Calculated properties

compound & space group & case & method & remark & result \\
\hline
Y2Co5B4 & Fmmm, #69 & - & DFT-r2SCAN & - & shear elastic modulus 108 GPa; Young's modulus 273 GPa \\
MgNi2O3(O2) & Cmcm, #63 & - & r2SCAN+U & - & normalized volume derivative of the magnetic moment, (V/M)(dM/dV) 0.24; B 69.7 GPa \\
HoP5O14 & C2/c, #15 & - & DFT-r2SCAN & - & electron m* at 3° relative to the c axis 0.61 mₑ; me* perpendicular to that axis 0.53 mₑ \\
RbLa2AgS4 & Cmcm, #63 & - & r2SCAN+rVV10 & - & Ag–S nearest-neighbor distance 2.53 Å; La–S nearest-neighbor distance 2.87 Å; Rb–S nearest-neighbor distance 3.26 Å \\
MgAg2Au6 & C2/m & - & DFT-r2SCAN & - & E_f -0.15 eV per atom \\
Li3Mn2PuSe6 & C2/m & - & DFT-r2SCAN & - & DOS(EF) (with SOC) 0.40 per eV per atom \\
KHoS2 & R-3m & - & r2SCAN and r2SCAN+rVV10 & - & maximum polar LO phonon wavenumber 305 cm⁻¹ \\
GaAl3O6 & P-1, #2 & at 600 K & DFT-r2SCAN & - & cubic anharmonic force as a percentage of the harmonic force at classical thermal displacements 18; % of heat-carrying phonon scattering from 4ph processes 6; percentage of lattice thermal conductivity from wave-like tunnelling 10 \\
Ca2Ir4AlSi3 & P-4m2, #115 & - & DFT-r2SCAN & - & reflectance at a wavelength of 450 nm 51 %; reflectance at a wavelength of 550 nm 53 %; reflectance at a wavelength of 633 nm 54 %; reflectance at a wavelength of 650 nm 55 % \\
Ti3Ag3Au & Cmmm, #65 & - & MS-B86bl & - & total magnetic moment per atom 0.09 μB per atom \\
SrIn2As2 & P63/mmc & - & r2SCAN+rVV10 & - & absolute value of eQV_zz/h at the indium nucleus 195 MHz; maximum indium nuclear quadrupole resonance (NQR) frequency 32.6 MHz; electric field gradient (EFG) Vzz at arsenic nuclei -6.70 ×10²¹ V/m²; asymmetry parameter η of the As EFG tensor 0.00; absolute value of eQV_zz/h at the arsenic nucleus 50.4 MHz; maximum arsenic nuclear quadrupole resonance (NQR) frequency 25.2 MHz \\
Al4GeO8 & C2/m, #12 & aluminum-site magnesium, site 4i at 0.24 0 0.64 & r2SCAN with HSE06 band edges & further charges may be stable & photoluminescence linewidth at 300 K for recombination of a conduction-band electron with the defect in charge state 0 0.78 eV \\